DFT results

| crystal | space group | case | method | remark | E_form [eV per atom] | experiment |
|---|---|---|---|---|---|---|
| Y₆GeTe₃Se₂ | C2/m | - | PBEsol | - | -1.55 | - |
| TaLi₇O₆ | R3 | - | r²SCAN | - | -2.38 | - |
| AlCu₂Ni | P4/mmm | - | r2SCAN+rVV10 | - | -0.28 | - |
| P₂Se₅ | P2₁/c | - | optB88-vdW | - | 0.01 | - |
| LaSiO | R-3m | - | LDA | - | -2.31 | - |
| C₄H₂₄Cl₇LuN₄ | Pba2 | - | r2SCAN+rVV10 | - | -0.71 | - |
| Sc3PtGaAl2SnGe | Ima2 | - | LDA | doubtful: it includes the strain energy of another functional's geometry | -0.83 | - |
| Co₈V | I4/mmm | - | r²SCAN | - | 0.01 | - |
| Pd2Ni3Sn2 | R-3m | - | r2SCAN+rVV10 | - | -0.22 | - |
| Zr₂Sb₂H | P-4m2 | - | r2SCAN+rVV10 | - | -0.67 | - |
| hübnerite (WMnO₄) | - | - | PBE+U | - | -2.25 | formation enthalpy -1305 kJ/mol (monoclinic, 298 K) |
| LaAuGe₀.₇₅Sn₀.₂₅ | P6₃mc | configurationally random alloy | r²SCAN | - | -0.96 | - |